First-principles data

* NiPdGe [P4/nmm], (001) facet: r2SCAN ΔE_ads of undissociated CO2 at the r²SCAN level -0.16 eV